First-principles data

BaSn₃ [Pm3̄m, #221]
functional: PBE
cell volume V (Z = 1): 123.9 Å³
volume per atom: 30.98 Å³

La₃Au₅Si₂ [Cm, #8]
functional: r2SCAN
cell volume V: 1872 Å³
number of formula units Z: 8
volume per atom: 23.40 Å³

HfSn₃S₃Se₅ [P3m1, #156]
functional: LDA
cell volume V: 280.7 Å³
number of atoms in the cell: 12

HfZr₄C₄As [I4/mmm, #139]
functional: r2SCAN
cell volume V (20 atoms): 289.5 Å³
volume per atom: 14.48 Å³

Mn₂CoPd₉ [P4/mmm, #123]
functional: PBEsol
cell volume V: 169.2 Å³
number of atoms in the cell: 12
volume per atom: 14.10 Å³

Ti₄N₃ [I4/mmm, #139]
functional: r2SCAN
cell volume V: 150.5 Å³
number of formula units Z: 2
volume per atom: 10.75 Å³

CdZnSSe [Pmc2₁, #26]
functional: Stillinger-Weber (force field)
cell volume V: 189.7 Å³
number of formula units Z: 2

Cd₄ZnSTe₄ [R3m, #160]
functional: HSE06
cell volume V (hexagonal axes): 959.3 Å³
number of formula units Z: 3
volume per atom: 31.98 Å³

Cu₇RuV₈O₃₂ [C2/m, #12]
functional: r2SCAN+U+rVV10
cell volume V (Z = 2): 1002 Å³

MoSeTe [P3̄m1, #164]
functional: r2SCAN+D3(BJ)
cell volume V: 137.2 Å³
number of formula units Z: 2

Nb5Ru [P4/mmm]
functional: SevenNet-l3i5 (machine-learned potential)
cell volume V: 105.3 Å³
number of atoms in the cell: 6
volume per atom: 17.54 Å³

Ag₄MoWO₈ [F4̄3m, #216]
functional: PBEsol
cell volume V: 790.2 Å³
number of formula units Z: 4

NbMoAs₄ [P2/m, #10]
functional: r2SCAN
cell volume V (12 atoms): 211.1 Å³
volume per atom: 17.60 Å³

Mg₅ZnSTe₅ [P3m1, #156]
functional: r2SCAN
cell volume V (Z = 1): 371.0 Å³

SrHg₂InSb [C2/m, #12]
functional: PET-OMAD-S (machine-learned potential)
cell volume V (20 atoms): 544.3 Å³

Ba₂TaO₃N [Cmc2₁, #36]
functional: r2SCAN
cell volume V: 456.7 Å³
number of atoms in the cell: 28

Ba2PtTiSe6 [P-3m1]
functional: r2SCAN+rVV10
cell volume V (10 atoms): 259.9 Å³
volume per atom: 25.99 Å³

LiThIrSn [F-43m]
functional: r2SCAN
cell volume V (Z = 4): 321.1 Å³

Nb₂V₃W₂ [C2/m, #12]
functional: r2SCAN
cell volume V: 215.2 Å³
number of formula units Z: 2

SnTe₈ [P3₁21, #152]
functional: r2SCAN+rVV10
cell volume V (Z = 3): 858.1 Å³

AgMn16O48Cl15 [Pm]
functional: HSE06+D3
cell volume V (Z = 1): 1389 Å³

rock-salt ScN [Fm3̄m, #225]
functional: LDA
cell volume V (8 atoms): 86.45 Å³

Li₄V₃Mo₅N₁₂ [P321, #150]
functional: r2SCAN
cell volume V (24 atoms): 218.9 Å³

NaLaCoWO₆ [P2₁, #4]
functional: r2SCAN+U
cell volume V (20 atoms): 242.2 Å³

Mg₆Zn₂Te₇Se [Imm2, #44]
functional: PBEsol
cell volume V: 803.3 Å³
number of atoms in the cell: 32
volume per atom: 25.10 Å³

SiC [P6̄m2, #187]
functional: PBEsol
cell volume V: 43.66 Å³
number of formula units Z: 2
volume per atom: 10.91 Å³

PbTiO₂Te [I4mm, #107]
functional: PBEsol
cell volume V (Z = 2): 172.6 Å³
volume per atom: 17.26 Å³

ScAu₈ [I4/mmm, #139]
functional: r2SCAN
cell volume V: 320.2 Å³
number of atoms in the cell: 18
volume per atom: 17.79 Å³

K2HgO2 [I4/mmm]
functional: HSE06
cell volume V: 217.8 Å³
number of formula units Z: 2

HfZr5 [P6/mmm]
functional: PET-OMAD-S (machine-learned potential)
cell volume V (6 atoms): 132.5 Å³

PtSbAs [P2₁3, #198]
functional: r2SCAN
cell volume V: 245.2 Å³
number of atoms in the cell: 12
volume per atom: 20.43 Å³

Zr₇TiNi₇As₈H [Pm, #6]
functional: r2SCAN
cell volume V (Z = 1): 361.7 Å³